Calculated properties

Gd3BiTi4O14 (P21), temperature: 300 by r2SCAN+U (remark: without scattering by spins) -> r2SCAN+U Boltzmann-transport lattice thermal conductivity κ_l along the highest-κ direction at 300 K 3.17 W/(m K), r2SCAN+U BTE mean phonon thermal conductivity at 300 K neglecting phonon-isotope scattering 2.63 W/(m K), r2SCAN+U phonon thermal conductivity in the a direction at 300 K from Boltzmann transport theory 3.17 W/(m K), b-axis lattice thermal conductivity κ_l at T = 300 K from Boltzmann transport theory at the r²SCAN+U level 2.76 W/(m K), κ_L along c at 300 K (r2SCAN+U, phonon BTE) 1.97 W/(m K)
rhombohedral Sm7Mo7O30 (R-3, No. 148), temperature: 300 by r2SCAN+U (remark: without scattering by spins) -> r2SCAN+U Boltzmann-transport lattice thermal conductivity κ_l along the highest-κ direction at 300 K 1.72 W/(m K), r2SCAN+U BTE mean phonon thermal conductivity at 300 K neglecting phonon-isotope scattering 1.70 W/(m K), r2SCAN+U phonon thermal conductivity in the a direction at 300 K from Boltzmann transport theory 1.72 W/(m K), b-axis lattice thermal conductivity κ_l at T = 300 K from Boltzmann transport theory at the r²SCAN+U level 1.72 W/(m K), κ_L along c at 300 K (r2SCAN+U, phonon BTE) 1.64 W/(m K)